r²SCAN with HSE06 band edges predicts that Sn incorporated on the Sb sublattice in marcasite-type RuSb2 (Pnnm) (remark: further charges may be stable) has an E(+1/-1) - E_VBM of 0.10 eV and an E_CBM - E(+1/-1) of 0.39 eV. r²SCAN+U gives Ba3CaFe2O9 (P63/mmc) (at 300 kelvin) a third-order force as a percentage of the second-order force for classical thermal displacements of 15, a four-phonon percentage of the total scattering rate of heat-carrying phonons of 10 and a Wigner coherence term as a percentage of total κL of 14. r²SCAN predicts that Dy5Ni2Sb (I4/mcm) has a Vzz at the Ni nucleus of -3.34 ×10²¹ V/m², a Ni quadrupolar asymmetry parameter ηQ of 0.73, a magnitude of CQ(Ni) of 13.1 MHz, a highest zero-field quadrupole resonance frequency of the Ni nuclei of 7.09 MHz, a Vzz at the Sb nucleus of 0.30 ×10²¹ V/m² and a Sb quadrupolar asymmetry parameter ηQ of 0.00. GGA-PBEsol gives a neutral Mo-on-Cu antisite in Cu6MoO8 (Pm-3) (30-atom cell) a D(E) averaged from about 0.4 eV below to about 0.4 eV above EF of 0.537 states/eV per atom, a spin polarization near the Fermi level of 7.37 %, a net spin magnetic moment per cell of 3.413 μB and a maximum atom-resolved spin moment of 1.088 μB. HSE gives CaSnAs2O8 (C2/m) a lowest zone-center optical phonon frequency (negative if imaginary) of 58.26 cm-1. r²SCAN+rVV10 gives RbKIn2Cl8 (I-4) an indium 5p occupation number per atom of 1.3, a chlorine 3p occupation number per atom of 5.5 and a VBM-referenced center of mass of the occupied Cl 3p partial DOS of -1.02 eV. HSE predicts that Y2ScN3 (P-3m1) has a calculated smallest direct band-gap energy Eg,dir of 1.65 eV and a calculated Eg^SOC of 0.98 eV. BLYP predicts that pyrochlore KOs2O6 has a formation enthalpy of -1.34 eV per atom. r²SCAN predicts that TiPt3Al (C2/c) has a shear elastic modulus of 69.9 GPa, a Young's modulus of 190 GPa, a transverse contraction ratio of 0.36, a volumetric mass density of 14.6 g cm⁻³, a modulus of hydrostatic compression of 219 GPa and a Ranganathan–Ostoja-Starzewski anisotropy index of 1.2. r²SCAN predicts that Ti8CuSb2 (C2/m) has a mean atomic volume of 17.2 Å^3/atom. HSE06 + SOC gives hole transport in Ge2AsS2 (C2/m) a thermopower at 300 K for a doping level of 1e+18 cm⁻³ of 5 μV K⁻¹, a thermopower at 300 K for a doping level of 1e+19 cm⁻³ of 5 μV K⁻¹, a thermopower at 300 K for a doping level of 1e+20 cm⁻³ of 5 μV K⁻¹ and a thermopower at 300 K for a doping level of 1e+21 cm⁻³ of 2 μV K⁻¹. r²SCAN gives Au5Al3 (P4/mmm) a calculated electronic band gap of 0.00 eV. r²SCAN with HSE06 band edges gives interstitial Ag in AgSbF6 (Ia-3) (in the growth that favours it most) a formation energy E_f of the defect with charge +1 for a Fermi level at the top of the valence band of -1.54 eV and a formation energy E_f of the defect with charge -1 for a Fermi level at the top of the valence band of 5.01 eV. r²SCAN gives Zn8(NH2)8ClF7 (P1) a total (electronic + ionic) dielectric constant of 4.6. r²SCAN+rVV10 predicts that P-3m1 Co2AlSi2(01-11) on Pm-3m ScAl3(100) has a work of separation W_sep of 2.65 J m⁻², a shortest nearest-neighbour distance across the interface of 2.34 angstrom and a contact potential of 0.31 eV. r²SCAN predicts that Pt3CuAu2 (P-3m1) has an imaginary dielectric function ε2 (interband only) at 0.5 eV of 56, an imaginary dielectric function ε2 (interband only) at 0.75 eV of 50, an imaginary dielectric function ε2 (interband only) at 1 eV of 34, an imaginary dielectric function ε2 (interband only) at 1.25 eV of 26, an imaginary dielectric function ε2 (interband only) at 1.5 eV of 22 and an imaginary dielectric function ε2 (interband only) at 2 eV of 18. r²SCAN predicts that ErAuSn (P63mc) has a shear elastic modulus of 47.3 GPa, a Young's modulus of 120 GPa, a transverse contraction ratio of 0.27, a volumetric mass density of 11.6 g cm⁻³, a modulus of hydrostatic compression of 86.0 GPa and a Ranganathan–Ostoja-Starzewski anisotropy index of 0.27. r²SCAN predicts that Mn6FeCo5 (Immm) has a Vzz at the Fe nucleus of 1.07 ×10²¹ V/m² and a Fe quadrupolar asymmetry parameter ηQ of 0.12. r²SCAN + SOC gives negative charge carriers (e⁻) in InSeS (P21/c) a thermopower at 300 K for a doping level of 1e+18 cm⁻³ of -496 μV K⁻¹, a thermopower at 300 K for a doping level of 1e+19 cm⁻³ of -300 μV K⁻¹, a thermopower at 300 K for a doping level of 1e+20 cm⁻³ of -127 μV K⁻¹ and a thermopower at 300 K for a doping level of 1e+21 cm⁻³ of -25 μV K⁻¹. GGA-PBEsol gives Pd5Sn (C2/m) (remark: without LO-TO splitting) a highest-frequency Γ mode without LO–TO splitting of 220 cm-1. r²SCAN predicts that the (10-10) surface of NdMgPt (P-62m) (ending in Nd over Pt) has a surface formation energy of 1.15 J m⁻². r²SCAN gives the (100) surface of Fr2Na3Br5 (C2/m) (film 13.2 angstroms in thickness) a VBM depth below vacuum of 5.63 eV. r²SCAN+rVV10 with HSE06 band edges predicts that F incorporated on the Te sublattice in CsNaTe (P4/nmm) (at the allowed chemical potentials that minimize its formation energy) has a formation energy E_f of the defect with charge +1 for a Fermi level at the top of the valence band of -1.03 eV, a formation energy E_f of the defect with charge 0 for a Fermi level at the top of the valence band of 1.07 eV and a formation energy E_f of the defect with charge -1 for a Fermi level at the top of the valence band of 4.15 eV. the study of a defect (r²SCAN, against HSE06's band edges) gives Fe in an interstitial position in BeSnP2 (I-42d) an E_f(defect) at EF = (EV + EC)/2 for the most favorable chemical potentials of 2.49 eV and an interstitial formation energy at mid-gap (elemental reference) of 2.07 eV. r²SCAN and r²SCAN+rVV10 predicts that Ge2TeSe (Pmc21) has an optical permittivity ε_opt of 37.3, a vibrational part of the static dielectric constant of 120, a refraction index of 6.10, a double refraction of 1.400, a sub-bandgap reflectance of 0.516 and an optical polarizability of 22.4 Å³ per formula unit. r²SCAN gives HfTiAsP (P-3m1) a magnitude of CQ(Ti) of 8.93 MHz, a highest zero-field quadrupole resonance frequency of the Ti nuclei of 1.91 MHz, a Vzz at the As nucleus of -0.66 ×10²¹ V/m², an As quadrupolar asymmetry parameter ηQ of 0.00, a magnitude of CQ(As) of 4.98 MHz and a highest zero-field quadrupole resonance frequency of the As nuclei of 2.49 MHz. HLE17 gives RbFeO6I (P312) a calculated electronic band gap of 0.94 eV. r²SCAN+rVV10 predicts that C18H20Li2O12 (P-1) has a band-gap shift per unit pressure of -23.6 meV/GPa, a calculated V(dE_g/dV) of 0.31 eV, a calculated volume deformation potential of the minimum direct band gap of 1.07 eV and a modulus of hydrostatic compression of 13.3 GPa. r²SCAN gives CaV3O8 (C2/m) (remark: the magnetic order is undecided) a largest site-resolved magnetic moment of 0.76 μB, a magnetization of 0.07 T and an energy of the lowest non-ferromagnetic order relative to the ferromagnetic state of 0.0 meV per magnetic atom. r²SCAN+U gives Mg2CoTa2O8 (C2/c) an energy above the convex hull of 17 meV per atom, a volumetric mass density of 6.87 g cm⁻³ and a formation energy E_f calculated with spin–orbit coupling (SOC) of -2.891 eV per atom. r²SCAN+rVV10 gives Al3AsTe3 (Cm) a Vzz at the As nucleus of -1.73 ×10²¹ V/m², an As quadrupolar asymmetry parameter ηQ of 0.89, a magnitude of CQ(As) of 13.0 MHz and a highest zero-field quadrupole resonance frequency of the As nuclei of 7.33 MHz. r²SCAN predicts that YSc2SnN (P4/mmm) has a σ_abs/V for a small spherical nanoparticle in water at λ = 400–700 nm of 16 μm²/μm³ and a σ_abs/V for a small spherical nanoparticle in water at λ = 700–1350 nm of 6.7 μm²/μm³.